Compound & Symmetry & Theory & Result \\
\hline
NOTa & I4$_{1}$md & HSE06 hybrid DFT & volume of the conventional unit cell (12 atoms) 156.3 Å³; volume per atom 13.02 Å³ \\
B1 CTa & - & DFT (PBEsol) & volume of the conventional unit cell 87.53 Å³; number of atoms in the cell 8 \\
KNaH2 & P4/mmm & r2SCAN meta-GGA & volume of the conventional unit cell 74.08 Å³; number of formula units Z 1 \\
IrNb$_{6}$Ni & Pm-3 & r2SCAN meta-GGA & volume of the conventional unit cell (Z = 1) 133.5 Å³; volume per atom 16.69 Å³ \\
trirutile-type Li2MoF6 & P42/mnm & r2SCAN meta-GGA & volume of the conventional unit cell (Z = 2) 198.5 Å³ \\
NiPt$_{3}$Si$_{4}$Sr$_{2}$ & P-4m2 & WC & volume of the conventional unit cell 177.9 Å³; number of formula units Z 1 \\
Cl$_{4}$LiTl & C2/m & HSE06+D3 & volume of the conventional unit cell 295.9 Å³; number of atoms in the cell 12; volume per atom 24.66 Å³ \\
Se$_{4}$SnZr & I-4 & DFT-LDA & volume of the conventional unit cell 346.6 Å³; number of formula units Z 2 \\
PtCuAl2 & P3m1 & DFT (PBEsol) & volume of the conventional unit cell 57.43 Å³; number of atoms in the cell 4 \\
Ag2Ni3Sn2 & R-3m & r2SCAN meta-GGA & volume of the conventional unit cell (hexagonal axes) 330.1 Å³; number of atoms in the cell 21 \\
As$_{3}$Se$_{4}$Si$_{3}$W$_{2}$ & P-6 & r2SCAN+rVV10 & volume of the conventional unit cell 545.3 Å³; number of formula units Z 2 \\
O$_{6}$RbScSe$_{2}$ & P6$_{3}$mc & BEEF-vdW & volume of the conventional unit cell (Z = 2) 361.4 Å³ \\
O$_{4}$SnZn$_{2}$ & I-42d & r2SCAN+rVV10 & volume of the conventional unit cell 337.4 Å³; number of atoms in the cell 28 \\
ordered GaP$_{0.25}$As$_{0.75}$ & Pm & PBE+D3(BJ) & volume of the conventional unit cell 181.6 Å³; number of atoms in the cell 8 \\
AgAu$_{2}$CuSn$_{2}$ & Immm & DFT (PBEsol) & volume of the conventional unit cell 224.8 Å³; number of formula units Z 2 \\
Rh4Ir2AsP2 & I4mm & DFT (PBEsol) & volume of the conventional unit cell (Z = 2) 258.3 Å³ \\